DFT results

Formula & Symmetry & Theory & Result \\
\hline
AtO$_{3}$H & P2$_{1}$2$_{1}$2$_{1}$ & HSE06 with spin-orbit coupling & E$_{g}$ (HSE06+SOC) 2.77 eV; VB-edge spin splitting Δ$_{v}$ from HSE06 99 meV; HSE06 spin splitting at the conduction band minimum 84 meV; Rashba parameter at the conduction band minimum (HSE06) 0.75 eV Å; HSE06 single-axis weight of the spin polarisation at the bottom of the conduction band 100 %; overall proportion of CBM spin polarization along one axis from HSE06 100 % \\
CsBiF4 & P21 & HSE06 with spin-orbit coupling & E$_{g}$ (HSE06+SOC) 5.42 eV; VB-edge spin splitting Δ$_{v}$ from HSE06 1 meV; Rashba spin-orbit coupling parameter at the top of the valence band in HSE06 0.04 eV Å; HSE06 spin splitting at the conduction band minimum 184 meV; ΔE$_{valley}$ (VBM, HSE06) 0.000 meV; difference between the minimum direct gap and the fundamental gap (HSE06+SOC) 0.08 eV \\